Calculated properties

compound & symmetry & method & frequency of the strongest IR mode [1/cm] & intensity of the strongest IR band [km/mol] & total infrared intensity [km/mol] & highest infrared-active longitudinal optical mode frequency [1/cm] \\
\hline
Sr2GeO4 & Fddd & DFT (r2SCAN) & 685 & 609 & 3583 & 770 \\
orthorhombic calcium silicon nitride & - & DFT (r2SCAN) & 688 & 496 & 4786 & 1033 \\
Li$_{2}$PtF$_{6}$ (lithium hexafluoroplatinate(IV)) & No. 136 & DFT (r2SCAN) & 547 & 561 & 2455 & 641 \\
In$_{3}$AsSe$_{3}$ & No. 31 & r²SCAN+rVV10 and r²SCAN & 212 & 195 & 1291 & 251 \\